{"formula": "HfPuK₂Te₄", "sg": "P2/m, #10", "xc": "r2SCAN+rVV10", "zz component of the Hf electric-field-gradient tensor in its principal axis system [×10²¹ V/m²]": -6.00, "quadrupole asymmetry parameter for hafnium": 0.44, "Hf quadrupolar coupling constant C_Q (absolute value) [MHz]": 489, "Hf NQR frequency ν_NQR (highest line) [MHz]": 103}
{"formula": "high-temperature germanium(IV) sulfide", "case": "Sb-on-Ge substitution, 4e site (0.34, 0.5, 0.7)", "xc": "r2SCAN+rVV10 with HSE06 band edges", "zero-phonon line for electron capture in charge state +1 [eV]": 1.88, "relaxation energy for electron capture in charge state +1 [eV]": 0.68, "mean phonon energy ħω for electron capture at q = +1 [meV]": 37, "Huang–Rhys factor (lower bound) for electron capture in the +1 charge state": 18.3, "classical nonradiative multiphonon (NMP) barrier for electron capture in charge state +1 [eV]": 0.52, "free-to-bound emission peak (radiative electron capture, initial q = +1) [eV]": 1.20}
{"formula": "Al₂In₃P₂As₃", "sg": "Imm2, #44", "case": "applied [100]–[001] shear of +4.5%", "xc": "r2SCAN", "strain energy per atom [meV/atom]": 7.464, "shear stress σ_s [GPa]": 2.121}
{"formula": "B1 yttrium monoantimonide", "case": "electron transport", "xc": "HSE06 with spin–orbit coupling", "maximum power factor per unit relaxation time (PF/τ) at 300 K [×10¹⁰ W/(m K² s)]": 1.4, "maximum power factor per unit relaxation time (PF/τ) at 600 K [×10¹⁰ W/(m K² s)]": 5.7, "maximum power factor per unit relaxation time (PF/τ) at 900 K [×10¹⁰ W/(m K² s)]": 13}
{"formula": "In₂Cu₄Sr", "sg": "I4/mcm, #140", "xc": "r2SCAN", "average volume of strontium atoms by Bader partitioning [Å^3]": 19.9, "average volume of copper atoms by Bader partitioning [Å^3]": 15.9, "average volume of indium atoms by Bader partitioning [Å^3]": 23.2}
{"formula": "Zn₂TiO₄ (dizinc titanate)", "sg": "Fd3̄m, #227", "case": "neutral Ti vacancy, simulation box of 28 atoms", "measured": "undoped Zn2TiO4 (cubic inverse spinel, Fd-3m): optical gap 3.56 eV (direct Tauc plot, phase assigned within multiphase powder, diffuse reflectance Tauc plot)", "xc": "r2SCAN+rVV10", "theoretical largest spacing between adjacent energy levels near the Fermi level [eV]": 2.142, "theoretical energy of the lowest unoccupied state relative to the highest occupied state [eV]": 0.000}
{"formula": "AuCu₂La₈", "sg": "C2/m, #12", "xc": "r2SCAN", "formation energy per atom [eV atom⁻¹]": -0.21}
{"formula": "MgTe (magnesium telluride)", "sg": "R3̄m, #166", "case": "evaluated at temperature T = 300 K", "xc": "r2SCAN+rVV10", "cubic anharmonic force as a percentage of the harmonic force at classical thermal displacements": 21, "percentage share of four-phonon interactions in the scattering of heat-conducting phonons": 12, "tunnelling contribution as a percentage of thermal conductivity": 1}
{"formula": "GeBr₄ (germanium(IV) bromide)", "sg": "I4̄2m, #121", "case": "under 6 GPa pressure", "xc": "SCAN+rVV10", "theoretical E_g [eV]": 2.60}
{"formula": "PtY₆As₂Te₃", "sg": "C2/m, #12", "xc": "r2SCAN+rVV10", "formation energy per atom [eV atom⁻¹]": -1.65}
{"formula": "Au₂Rb₂SeTe", "sg": "Amm2, #38", "xc": "r2SCANh+SOC", "average volume per atom [Å³ per atom]": 35.9}
{"formula": "Sc₂S₃ (scandium sesquisulfide)", "sg": "R3̄, #148", "xc": "r2SCAN", "rate of change of the band gap with pressure [meV/GPa]": -21.4, "theoretical band gap volume deformation potential [eV]": 1.43, "theoretical volume deformation potential of the minimum direct band gap [eV]": 1.48, "bulk modulus under hydrostatic loading [GPa]": 66.6}
{"formula": "BiInMg₃", "sg": "P1̄, #2", "xc": "r2SCAN+rVV10", "average volume of magnesium atoms by Bader partitioning [Å^3]": 9.5, "average volume of indium atoms by Bader partitioning [Å^3]": 43.0, "average volume of bismuth atoms by Bader partitioning [Å^3]": 48.7}
{"formula": "Sn₂Rh₂Ba", "sg": "P4/nmm, #129", "xc": "r2SCAN", "Fermi-level DOS projected onto Ba 5d orbitals (per eV per Ba atom)": 0.55, "Fermi-level DOS projected onto Rh 4d orbitals (per eV per Rh atom)": 0.65, "Fermi-level DOS projected onto Sn 5s orbitals (per eV per Sn atom)": 0.050, "Fermi-level DOS projected onto Sn 5p orbitals (per eV per Sn atom)": 0.58}
{"formula": "Sb2SiTe4", "sg": "R-3m", "case": "holes", "xc": "r2SCAN with spin–orbit coupling", "remark": "The undoped crystal's own electrons and holes change the coefficient by 10 μV/K or more up to 10¹⁸ per cm³ at 300 K, up to 10¹⁹ at 600 K and up to 10²⁰ at 900 K, and the second set's often at heavier doping and lower temperature too. Those values hang on the gap, and on giving electrons and holes the same relaxation time. r2SCAN usually makes a gap too narrow. HSE06 gives these bands a gap of 0.13 eV", "maximum power factor per unit relaxation time (PF/τ) at 300 K [×10¹⁰ W/(m K² s)]": 23, "maximum power factor per unit relaxation time (PF/τ) at 600 K [×10¹⁰ W/(m K² s)]": 57}
{"formula": "ZrAl₂BaO₆", "sg": "P4/mmm, #123", "xc": "PBEsol", "formation energy per atom [eV atom⁻¹]": -3.02}